Simulation summary

* monoclinic hafnium oxide (space group P21/c, monoclinic), Ba–Si complex (BaHf–SiHf): r²SCAN (remark: the host may rearrange around Ba_Hf–Si_Hf(+1); a lower state of Ba_Hf–Si_Hf(+1) may be missing; the host may rearrange around Ba_Hf(+1); a lower state of Ba_Hf(+1) may be missing) pair binding energy (energy released on pairing) for (Ba_Hf–Si_Hf) (q = +1) formed from Ba_Hf (q = +1) + Si_Hf (q = 0) 2.07 eV
* IGZO (InGaZnO4) (space group P2/m, monoclinic), N–Zn complex (NO–ZnGa), an ordered alloy: r²SCAN pair binding energy (energy released on pairing) for (N_O–Zn_Ga) (q = -1) formed from N_O (q = 0) + Zn_Ga (q = -1) -0.13 eV, pair binding energy (energy released on pairing) for (N_O–Zn_Ga) (q = -2) formed from N_O (q = -1) + Zn_Ga (q = -1) -0.62 eV
* ordered Hf0.5Zr0.5O2 (space group Pc, monoclinic), Al–Y complex (AlZr–YZr), an ordered alloy: HSE (remark: the host may rearrange around Al_Zr–Y_Zr(+1); the host may rearrange around Al_Zr(+1); the host may rearrange around Y_Zr(+1)) pair binding energy (energy released on pairing) for Fermi level at the host's own trapped hole's level 1.19 eV
* α-quartz silica, Zr–Li complex (Zr_Si–Li_i): HSE (remark: the host may rearrange around Zr_Si–Li_i(-1); the host may rearrange around Li_i(-1)) pair binding energy (energy released on pairing) for (Zr_Si–Li_i) (q = -1) formed from Zr_Si (q = 0) + Li_i (q = -1) 1.19 eV
* bixbyite indium oxide (space group Ia-3, cubic), Ti–Zn complex (TiIn–ZnIn): PBE0 (remark: the host may rearrange around Ti_In–Zn_In(+2); the host may rearrange around Zn_In(+1)) pair binding energy (energy released on pairing) for (Ti_In–Zn_In) (q = +2) formed from Ti_In (q = +1) + Zn_In (q = +1) -0.11 eV
* baddeleyite (zirconia), N–Ti complex (NO–TiZr): HSE (remark: N_O–Ti_Zr(+7) may not be converged; the host may rearrange around Ti_Zr(+2)) pair binding energy (energy released on pairing) for Fermi level at the host's own trapped hole's level 0.98 eV
* wurtzite aluminum nitride (space group P63mc, hexagonal), Hf–Zn complex (HfAl–ZnAl): HSE pair binding energy (energy released on pairing) for EF at the VBM 0.03 eV, pair binding energy (energy released on pairing) for EF at midgap 0.65 eV, pair binding energy (energy released on pairing) for EF at the CBM 0.06 eV, pair binding energy (energy released on pairing) for neutral pair from neutral constituents 4.69 eV